Co2RhSn (F-43m); r²SCAN; net moment 0.9 μB per atom
Ba2TiTeO6 (Fm-3m); HSE06; net moment 0.0 μB per atom